Within DFT-HSE06, a chlorine-on-oxygen substitution in ScBi3O6 (space group R-3) (site 18f at 0.05 0.2 0.39) is found to have a transition level ε(−1/+1) measured from the VBM of 2.56 eV and a transition level ε(−1/+1) measured down from the CBM of 0.91 eV.
An aluminum-on-zinc substitution in ZnCa2O3 (space group Cmc21) was studied in r2SCAN with HSE06 band edges, where its transition level ε(0/+1) measured from the VBM equals 4.00 eV and its transition level ε(0/+1) measured down from the CBM equals 0.07 eV.
A phosphorus-on-silicon substitution in Ga3Cu3SiSe8 (space group P-4) was studied in DFT-HSE06, where its transition level ε(0/+1) measured from the VBM equals 1.26 eV, its transition level ε(0/+1) measured down from the CBM equals 0.72 eV, its transition level ε(−1/0) measured from the VBM equals 1.27 eV and its transition level ε(−1/0) measured down from the CBM equals 0.71 eV.
Interstitial N in Ca4TiN4 (space group P-1) was studied in DFT-HSE06, where its transition level ε(0/+1) measured from the VBM equals 0.79 eV, its transition level ε(0/+1) measured down from the CBM equals 1.69 eV, its transition level ε(−1/0) measured from the VBM equals 1.76 eV and its transition level ε(−1/0) measured down from the CBM equals 0.73 eV.
Within r2SCAN+rVV10 with HSE06 band edges, a lithium-on-cadmium substitution in Cd7HgTe8 (space group F-43m) (site 24g at 0.0 0.25 0.25) is found to have a transition level ε(−1/0) measured from the VBM of 0.06 eV and a transition level ε(−1/0) measured down from the CBM of 1.22 eV.
Within DD-RSH-CAM, a hydrogen interstitial defect in ZnCdS2 (space group Pmc21) is found to have a transition level ε(−1/+1) measured from the VBM of 2.54 eV and a transition level ε(−1/+1) measured down from the CBM of 0.71 eV.
In on Cd's site in BeCdSn2As4 (space group I-4) was studied in r2SCAN+rVV10 with HSE06 band edges (remark: further charges may be stable), where its transition level ε(0/+1) measured from the VBM equals 0.83 eV and its transition level ε(0/+1) measured down from the CBM equals 0.01 eV.
Interstitial Cu in Cs(NH3)NH2 (space group Pnma) was studied in r2SCAN with HSE06 band edges, where its transition level ε(−1/+1) measured from the VBM equals 3.62 eV and its transition level ε(−1/+1) measured down from the CBM equals 0.31 eV.
An aluminum-on-magnesium substitution in Cd3MgTe4 (space group Amm2) was studied in r2SCAN+rVV10 with HSE06 band edges, where its transition level ε(0/+1) measured from the VBM equals 1.90 eV and its transition level ε(0/+1) measured down from the CBM equals 0.02 eV.
Within DFT-HSE06, the vacancy–vacancy complex (V_Hf–V_O) in monoclinic HfO2 (remark: the host may rearrange around v_Hf–v_O(+2); a lower state of v_Hf–v_O(+2) may be missing; the host may rearrange around v_Hf–v_O(+1)) is found to have a transition level ε(+1/+2) measured from the VBM of 0.63 eV and a transition level ε(+1/+2) measured down from the CBM of 5.06 eV.
An arsenic vacancy in Mg2Si2As3P (space group C2) (site 2a at 0 0.7 0) was studied in DD-RSH-CAM, where its transition level ε(−1/0) measured from the VBM equals 1.10 eV and its transition level ε(−1/0) measured down from the CBM equals 0.87 eV.
P vacancy in Ga5P3Se3 (space group Pmm2) (site 1c at 0.5 0 0.75) was studied in DFT-HSE06 (remark: further charges may be stable), where its transition level ε(−2/−1) measured from the VBM equals 1.58 eV and its transition level ε(−2/−1) measured down from the CBM equals 0.01 eV.
An oxygen vacancy in α-Mg2GeO4 (site 8d at 0.16 0.52 0.27) was studied in DFT-HSE06 (remark: further charges may be stable), where its transition level ε(0/+2) measured from the VBM equals 2.54 eV and its transition level ε(0/+2) measured down from the CBM equals 2.93 eV.
A magnesium vacancy in GaMgAgSe3 (space group Cm) was studied in DFT-HSE06 (remark: further charges may be stable), where its transition level ε(−2/−1) measured from the VBM equals 0.47 eV and its transition level ε(−2/−1) measured down from the CBM equals 0.83 eV.
Within DFT-HSE06, a fluorine-on-oxygen substitution in Bi2OS2 (space group P4/nmm) (remark: further charges may be stable) is found to have a transition level ε(0/+1) measured from the VBM of 1.28 eV and a transition level ε(0/+1) measured down from the CBM of 0.00 eV.
A silicon-on-titanium substitution in amorphous Ti33.33O66.67 (at.%) (mean over sites) was studied in DFT-HSE06 (remark: this method failed its lab check; a learned potential made the glass; the carrier often lies away from the defect), where its transition level ε(−1/0) measured from the VBM equals 3.54 eV, its transition level ε(−1/0) measured down from the CBM equals 0.70 eV, its transition level ε(−2/−1) measured from the VBM equals 3.74 eV and its transition level ε(−2/−1) measured down from the CBM equals 0.50 eV.
Interstitial thallium in TlCdN3O6 (space group R3) was studied in DD-RSH-CAM, where its transition level ε(0/+1) measured from the VBM equals 3.88 eV and its transition level ε(0/+1) measured down from the CBM equals 2.05 eV.
Within r2SCAN with HSE06 band edges, a hydrogen interstitial defect in scheelite-type LaAsO4 is found to have a transition level ε(−1/+1) measured from the VBM of 4.23 eV and a transition level ε(−1/+1) measured down from the CBM of 2.04 eV.
A tin-on-bismuth substitution in Bi2CaO4 (space group C2/m) was studied in DD-RSH-CAM, where its transition level ε(−1/+1) measured from the VBM equals 2.70 eV and its transition level ε(−1/+1) measured down from the CBM equals 1.09 eV.
Interstitial beryllium in Be4Te3Se (space group P-4m2) was studied in r2SCAN with HSE06 band edges (remark: further charges may be stable), where its transition level ε(+1/+2) measured from the VBM equals 1.36 eV, its transition level ε(+1/+2) measured down from the CBM equals 1.27 eV, its transition level ε(0/+1) measured from the VBM equals 1.89 eV and its transition level ε(0/+1) measured down from the CBM equals 0.74 eV.
Within DFT-HSE06, a tin-on-hafnium substitution in amorphous Al25Hf12.5O62.5 (at.%) (mean over sites) (remark: this method failed its lab check; a learned potential made the glass; the carrier often lies away from the defect) is found to have a transition level ε(0/+1) measured from the VBM of 0.92 eV and a transition level ε(0/+1) measured down from the CBM of 4.81 eV.
A samarium vacancy in SmCsSiS4 (space group P212121) was studied in DFT-HSE06 (remark: 4f levels left out), where its transition level ε(+1/+2) measured from the VBM equals 0.12 eV, its transition level ε(+1/+2) measured down from the CBM equals 3.70 eV, its transition level ε(−1/+1) measured from the VBM equals 1.07 eV, its transition level ε(−1/+1) measured down from the CBM equals 2.75 eV, its transition level ε(−3/−1) measured from the VBM equals 2.28 eV and its transition level ε(−3/−1) measured down from the CBM equals 1.54 eV.
Within r2SCAN+rVV10 with HSE06 band edges, a hydrogen interstitial defect in GaAgTe2 (space group I-42d) is found to have a transition level ε(−1/+1) measured from the VBM of 0.65 eV and a transition level ε(−1/+1) measured down from the CBM of 0.60 eV.
A magnesium-on-scandium substitution in zircon-type ScPO4 was studied in DD-RSH-CAM (remark: further charges may be stable), where its transition level ε(−1/0) measured from the VBM equals 1.49 eV and its transition level ε(−1/0) measured down from the CBM equals 7.38 eV.